DFT results

Calculations on ordered Zr0.25Ti0.75Pd3 (No. 123) with r²SCAN yield a unscreened plasma energy of free electrons of 2.31 eV, a least unscreened plasma energy over polarisations of 1.95 eV, a lowest plasmon of 9.22 eV, a sunlight absorbed by an opaque piece of 39 %, a daylight through a 10 nm film of 10 % and a width of hyperbolic range of 0.00 eV.
Calculations on La2Mg4NiRu (No. 38) with r²SCAN yield a unscreened plasma energy of free electrons of 2.68 eV, a least unscreened plasma energy over polarisations of 2.39 eV, a lowest plasmon of 11.90 eV, a plasmonic quality −ε1/ε2 at 633 nm of 0.14, a sunlight absorbed by an opaque piece of 40 % and a daylight through a 10 nm film of 22 %.
With r²SCAN, we obtain for Ag8CuGa2 (No. 12) a unscreened plasma energy of free electrons of 7.10 eV, a least unscreened plasma energy over polarisations of 6.82 eV, a plasmonic quality −ε1/ε2 at 633 nm of 1.6, a sunlight absorbed by an opaque piece of 19 %, a daylight through a 10 nm film of 32 % and a width of hyperbolic range of 0.00 eV.
With r²SCAN, we obtain for Pt3Sr4Zn (No. 25) a unscreened plasma energy of free electrons of 3.26 eV, a least unscreened plasma energy over polarisations of 1.90 eV, a lowest plasmon of 7.09 eV, a sunlight absorbed by an opaque piece of 52 %, a daylight through a 10 nm film of 34 % and a width of hyperbolic range of 0.00 eV.
With r²SCAN, we obtain for MoRhV6 (No. 65) a unscreened plasma energy of free electrons of 5.15 eV, a least unscreened plasma energy over polarisations of 4.91 eV, a lowest plasmon of 10.66 eV, a plasmonic quality −ε1/ε2 at 633 nm of 0.15, a sunlight absorbed by an opaque piece of 33 % and a daylight through a 10 nm film of 16 %.
Calculations on CaAu10In (Pmmm) with r²SCAN yield a unscreened plasma energy of free electrons of 4.74 eV, a least unscreened plasma energy over polarisations of 3.88 eV, a plasmonic quality −ε1/ε2 at 633 nm of 0.69, a sunlight absorbed by an opaque piece of 32 %, a daylight through a 10 nm film of 35 % and a width of hyperbolic range of 0.00 eV.
With r²SCAN, we obtain for GePd3 (No. 71) a unscreened plasma energy of free electrons of 6.12 eV, a least unscreened plasma energy over polarisations of 5.74 eV, a lowest plasmon of 11.90 eV, a plasmonic quality −ε1/ε2 at 633 nm of 0.64, a sunlight absorbed by an opaque piece of 36 % and a daylight through a 10 nm film of 35 %.
With r²SCAN, we obtain for Ag3S8Zr3 (No. 166) a unscreened plasma energy of free electrons of 1.67 eV, a least unscreened plasma energy over polarisations of 1.52 eV, a lowest plasmon of 0.78 eV, a width of clear window above plasmon of 0.00 eV, a sunlight absorbed by an opaque piece of 71 % and a daylight through a 10 nm film of 48 %.
With r²SCAN, we obtain for AlAu2BaMg (No. 119) a unscreened plasma energy of free electrons of 4.67 eV, a least unscreened plasma energy over polarisations of 3.31 eV, a lowest plasmon of 4.21 eV, a width of clear window above plasmon of 0.00 eV, a plasmonic quality −ε1/ε2 at 633 nm of 0.88 and a sunlight absorbed by an opaque piece of 32 %.
With r²SCAN, we obtain for B2Rh3 (No. 167) a unscreened plasma energy of free electrons of 4.37 eV, a least unscreened plasma energy over polarisations of 4.31 eV, a lowest plasmon of 23.90 eV, a plasmonic quality −ε1/ε2 at 633 nm of 0.51, a sunlight absorbed by an opaque piece of 38 % and a daylight through a 10 nm film of 40 %.
With r²SCAN, we obtain for Au2Pd7Sr3 (No. 166) a unscreened plasma energy of free electrons of 2.87 eV, a least unscreened plasma energy over polarisations of 2.72 eV, a plasmonic quality −ε1/ε2 at 633 nm of 0.19, a sunlight absorbed by an opaque piece of 44 %, a daylight through a 10 nm film of 26 % and a width of hyperbolic range of 0.00 eV.
Calculations on GeInZr4 (No. 124) with r²SCAN yield a unscreened plasma energy of free electrons of 3.21 eV, a least unscreened plasma energy over polarisations of 2.85 eV, a lowest plasmon of 15.88 eV, a sunlight absorbed by an opaque piece of 45 %, a daylight through a 10 nm film of 27 % and a width of hyperbolic range of 0.00 eV.
Calculations on In4MgNi2 (No. 166) with r²SCAN yield a unscreened plasma energy of free electrons of 5.87 eV, a least unscreened plasma energy over polarisations of 3.96 eV, a lowest plasmon of 12.20 eV, a plasmonic quality −ε1/ε2 at 633 nm of 0.49, a sunlight absorbed by an opaque piece of 30 % and a daylight through a 10 nm film of 27 %.
With r²SCAN, we obtain for V3Mo3Ge2 (R32) a unscreened plasma energy of free electrons of 3.02 eV, a lowest plasmon of 22.00 eV, a sunlight absorbed by an opaque piece of 38 %, a daylight through a 10 nm film of 12 %, a width of hyperbolic range of 0.00 eV and a mean interband ε2 from 800 to 2500 nm of 51.
Calculations on TaMn2 (Fd-3m) with r²SCAN yield a unscreened plasma energy of free electrons of 2.51 eV, a lowest plasmon of 21.15 eV, a sunlight absorbed by an opaque piece of 39 %, a daylight through a 10 nm film of 15 % and a mean interband ε2 from 800 to 2500 nm of 50.
Calculations on AgCuY2 (No. 225) with r²SCAN yield a unscreened plasma energy of free electrons of 5.10 eV, a lowest plasmon of 11.75 eV, a plasmonic quality −ε1/ε2 at 633 nm of 0.53, a sunlight absorbed by an opaque piece of 39 %, a daylight through a 10 nm film of 52 % and a mean interband ε2 from 800 to 2500 nm of 29.
With r²SCAN, we obtain for Au4GaSn5 (Immm) a unscreened plasma energy of free electrons of 5.47 eV, a least unscreened plasma energy over polarisations of 4.73 eV, a lowest plasmon of 11.90 eV, a plasmonic quality −ε1/ε2 at 633 nm of 1.0, a sunlight absorbed by an opaque piece of 24 % and a daylight through a 10 nm film of 21 %.
With r²SCAN, we obtain for Cu8In3Mg (No. 156) a unscreened plasma energy of free electrons of 4.82 eV, a least unscreened plasma energy over polarisations of 3.54 eV, a lowest plasmon of 12.16 eV, a plasmonic quality −ε1/ε2 at 633 nm of 0.66, a sunlight absorbed by an opaque piece of 28 % and a daylight through a 10 nm film of 17 %.
Calculations on Al2SrZn2 (No. 139) with r²SCAN yield a unscreened plasma energy of free electrons of 6.02 eV, a least unscreened plasma energy over polarisations of 5.61 eV, a lowest plasmon of 12.68 eV, a sunlight absorbed by an opaque piece of 38 %, a daylight through a 10 nm film of 21 % and a width of hyperbolic range of 0.00 eV.
Calculations on Mo2NbZr (No. 123) with r²SCAN yield a unscreened plasma energy of free electrons of 7.50 eV, a least unscreened plasma energy over polarisations of 7.33 eV, a lowest plasmon of 11.47 eV, a plasmonic quality −ε1/ε2 at 633 nm of 0.20, a sunlight absorbed by an opaque piece of 31 % and a daylight through a 10 nm film of 24 %.
With r²SCAN, we obtain for AgCa2IrN (No. 123) a unscreened plasma energy of free electrons of 4.78 eV, a least unscreened plasma energy over polarisations of 2.98 eV, a lowest plasmon of 13.54 eV, a plasmonic quality −ε1/ε2 at 633 nm of 0.38 and a sunlight absorbed by an opaque piece of 44 %.
Calculations on Al6Cu3Sr2 (No. 189) with r²SCAN yield a unscreened plasma energy of free electrons of 3.88 eV, a least unscreened plasma energy over polarisations of 3.12 eV, a lowest plasmon of 13.07 eV, a plasmonic quality −ε1/ε2 at 633 nm of 0.32, a sunlight absorbed by an opaque piece of 35 % and a daylight through a 10 nm film of 27 %.
Calculations on Mg3Au3Al2 (P63/mcm) with r²SCAN yield a unscreened plasma energy of free electrons of 5.15 eV, a least unscreened plasma energy over polarisations of 4.97 eV, a lowest plasmon of 9.74 eV, a plasmonic quality −ε1/ε2 at 633 nm of 0.90, a sunlight absorbed by an opaque piece of 24 % and a daylight through a 10 nm film of 19 %.
Calculations on Ba3Ag2P4 (C2/m) with r²SCAN+rVV10 yield a unscreened plasma energy of free electrons of 2.66 eV, a least unscreened plasma energy over polarisations of 1.28 eV, a lowest plasmon of 11.68 eV, a sunlight absorbed by an opaque piece of 62 %, a daylight through a 10 nm film of 42 % and a width of hyperbolic range of 0.42 eV.
With r²SCAN, we obtain for AgIn8La2 (No. 123) a unscreened plasma energy of free electrons of 4.60 eV, a least unscreened plasma energy over polarisations of 3.67 eV, a lowest plasmon of 11.64 eV, a plasmonic quality −ε1/ε2 at 633 nm of 0.75, a sunlight absorbed by an opaque piece of 28 % and a daylight through a 10 nm film of 21 %.
With r²SCAN, we obtain for Ga3Mg4Zn (No. 123) a unscreened plasma energy of free electrons of 8.78 eV, a lowest plasmon of 12.88 eV, a plasmonic quality −ε1/ε2 at 633 nm of 5.4, a sunlight absorbed by an opaque piece of 13 %, a daylight through a 10 nm film of 40 % and a width of hyperbolic range of 0.00 eV.
Calculations on B2Ru3Yb (No. 191) with r²SCAN yield a unscreened plasma energy of free electrons of 4.20 eV, a least unscreened plasma energy over polarisations of 3.83 eV, a plasmonic quality −ε1/ε2 at 633 nm of 0.10, a sunlight absorbed by an opaque piece of 37 %, a daylight through a 10 nm film of 32 % and a mean interband ε2 from 800 to 2500 nm of 50.
With r²SCAN, we obtain for AgPt3Si4Sr2 (No. 115) a unscreened plasma energy of free electrons of 4.60 eV, a least unscreened plasma energy over polarisations of 2.53 eV, a lowest plasmon of 15.43 eV, a plasmonic quality −ε1/ε2 at 633 nm of 0.75, a sunlight absorbed by an opaque piece of 35 % and a daylight through a 10 nm film of 39 %.
Calculations on YMn2Al2C (P4/mmm) with r²SCAN yield a unscreened plasma energy of free electrons of 2.81 eV, a least unscreened plasma energy over polarisations of 2.69 eV, a lowest plasmon of 15.56 eV, a plasmonic quality −ε1/ε2 at 633 nm of 0.10, a sunlight absorbed by an opaque piece of 46 % and a daylight through a 10 nm film of 29 %.
With r²SCAN, we obtain for IrMg6Pd5 (No. 65) a unscreened plasma energy of free electrons of 5.56 eV, a least unscreened plasma energy over polarisations of 5.27 eV, a lowest plasmon of 14.94 eV, a plasmonic quality −ε1/ε2 at 633 nm of 0.63, a sunlight absorbed by an opaque piece of 31 % and a daylight through a 10 nm film of 32 %.
With r²SCAN, we obtain for CoTi2V3 (No. 166) a unscreened plasma energy of free electrons of 2.86 eV, a least unscreened plasma energy over polarisations of 2.67 eV, a lowest plasmon of 9.65 eV, a plasmonic quality −ε1/ε2 at 633 nm of 0.30, a sunlight absorbed by an opaque piece of 36 % and a daylight through a 10 nm film of 18 %.
With r²SCAN, we obtain for Ag2AlSc3 (No. 65) a unscreened plasma energy of free electrons of 3.93 eV, a least unscreened plasma energy over polarisations of 3.79 eV, a lowest plasmon of 12.20 eV, a plasmonic quality −ε1/ε2 at 633 nm of 0.17, a sunlight absorbed by an opaque piece of 46 % and a daylight through a 10 nm film of 35 %.